Within HSE06, La2MnCrO6 in P21/c is found to have a sizes of the largest moments within atomic spheres (Mn) of 3.26 μB and a sizes of the largest moments within atomic spheres (Cr) of 2.45 μB.
Within HSE06, tetragonal Ag₄CuF₅ in I4/m, tetragonal is found to have a sizes of the largest moments within atomic spheres (Cu) of 0.82 μB.
Within HSE06, Rb2Cu2MnCl6 in C2/m is found to have a sizes of the largest moments within atomic spheres (Mn) of 4.48 μB.
orthorhombic FeO₈PuSc₂ in Cmmm, orthorhombic was studied in HSE06, where its sizes of the largest moments within atomic spheres (Fe) equals 3.98 μB, its sizes of the largest moments within atomic spheres (Pu) equals 1.34 μB and its sizes of the largest moments within atomic spheres (O) equals 0.11 μB.
Within HSE06, tetragonal CaF₈MnZn₂ in I4̄, tetragonal is found to have a sizes of the largest moments within atomic spheres (Mn) of 4.40 μB.
Within HSE06, rhombohedral Cr₂Cs₃I₉ in R3̄c, rhombohedral is found to have a sizes of the largest moments within atomic spheres (Cr) of 3.17 μB.
tetragonal Br₅Hg₂Nb in I4mm, tetragonal was studied in HSE06, where its sizes of the largest moments within atomic spheres (Nb) equals 0.37 μB.
tetragonal NiO₆V₂ in P4₂/mnm, tetragonal was studied in HSE06, where its sizes of the largest moments within atomic spheres (Ni) equals 1.67 μB.